DFT results

1. orthorhombic SnO (Pca2₁): rVV10 volume of the unit cell 161.4 Å³, number of atoms in the cell 8
2. Cs17Pr18AuS36 (Amm2): HSEsol volume of the unit cell (Z = 2) 4460 Å³, volume per atom 30.97 Å³
3. monoclinic Li₃Ba₂NbN₄ (C2/c): HSE06 volume of the unit cell (40 atoms) 610.7 Å³, volume per atom 15.27 Å³
4. rhombohedral Rb₂BiSbTe₄ (R-3m): r²SCAN+rVV10 volume of the unit cell (hexagonal axes) 901.2 Å³, number of atoms in the cell 24
5. rhombohedral PtGaSi₂ (R-3m): r²SCAN volume of the unit cell (hexagonal axes) 444.2 Å³, number of formula units Z 6
6. hexagonal CoCu (P-6m2): LDA volume of the unit cell (Z = 1) 21.01 Å³
7. monoclinic NaMoAs (P2₁/m): r²SCAN+rVV10 volume of the unit cell 369.7 Å³, number of atoms in the cell 18, volume per atom 20.54 Å³
8. rhombohedral GaBP₂ (R3m): MACE-MPA-0+D3(BJ) (machine-learned potential) volume of the unit cell (hexagonal axes) 183.5 Å³, number of atoms in the cell 12